Ni3Co [No. 139] was studied in r²SCAN, where its 400–700 nm absorption cross section per volume of a sphere in water in the small-particle limit equals 12 μm²/μm³ and its 700–1350 nm absorption cross section per volume of a sphere in water in the small-particle limit equals 3.8 μm²/μm³. Zr5ZnSb2 [I4/mcm] was studied in r²SCAN, where its 400–700 nm absorption cross section per volume of a sphere in water in the small-particle limit equals 19 μm²/μm³ and its 700–1350 nm absorption cross section per volume of a sphere in water in the small-particle limit equals 5.4 μm²/μm³. Within r²SCAN, ScCu6Ga4 [P-6m2] is found to have a 400–700 nm absorption cross section per volume of a sphere in water in the small-particle limit of 16 μm²/μm³ and a 700–1350 nm absorption cross section per volume of a sphere in water in the small-particle limit of 4.5 μm²/μm³. Ca2Ag3GaGe4 [P-4m2] was studied in r²SCAN, where its 400–700 nm absorption cross section per volume of a sphere in water in the small-particle limit equals 15 μm²/μm³ and its 700–1350 nm absorption cross section per volume of a sphere in water in the small-particle limit equals 6.1 μm²/μm³. SrCoNiAs2 [I-4m2] was studied in r²SCAN, where its 400–700 nm absorption cross section per volume of a sphere in water in the small-particle limit equals 26 μm²/μm³ and its 700–1350 nm absorption cross section per volume of a sphere in water in the small-particle limit equals 9.1 μm²/μm³. Al12Ni6Ca [No. 166] was studied in r²SCAN, where its 400–700 nm absorption cross section per volume of a sphere in water in the small-particle limit equals 12 μm²/μm³ and its 700–1350 nm absorption cross section per volume of a sphere in water in the small-particle limit equals 3.5 μm²/μm³. Within r²SCAN, Al2PdCa [No. 63] is found to have a 400–700 nm absorption cross section per volume of a sphere in water in the small-particle limit of 21 μm²/μm³ and a 700–1350 nm absorption cross section per volume of a sphere in water in the small-particle limit of 6.7 μm²/μm³. Zr2Cu2Si2AsP [P4mm] was studied in r²SCAN, where its 400–700 nm absorption cross section per volume of a sphere in water in the small-particle limit equals 12 μm²/μm³ and its 700–1350 nm absorption cross section per volume of a sphere in water in the small-particle limit equals 4.9 μm²/μm³.